{"compound": "tetragonal GeS₂", "space_group": "I4̄2d, no. 122", "method": "DFT (PBEsol)", "conventional cell volume [Å³]": 280.2, "number of formula units Z": 4}